DFT results

crystal  space group  functional  remark  result
Al₂GeO  I4̄2d  r2SCAN + spin-orbit coupling  The undoped crystal's own electrons and holes change the coefficient by 10 μV/K or more up to 10²⁰ per cm³ at 300 K, up to 10²¹ at 600 K and up to 10²¹ at 900 K, and the second set's often at heavier doping and lower temperature too. Those values hang on the overlap, and on giving electrons and holes the same relaxation time. r2SCAN can close a real gap. HSE06 gives these bands no gap  undoped conductivity over relaxation time (300 K) 39 ×10¹⁸ per Ω m s; undoped conductivity over relaxation time (600 K) 42 ×10¹⁸ per Ω m s; undoped conductivity over relaxation time (900 K) 45 ×10¹⁸ per Ω m s
Mg₁₄NiAlO₁₆  Pmmm  r2SCAN+U and HSE06  -  strongest infrared line 434 cm-1; strongest infrared line's intensity 3749 km/mol; total infrared intensity 19568 km/mol; highest polar longitudinal frequency 797 cm-1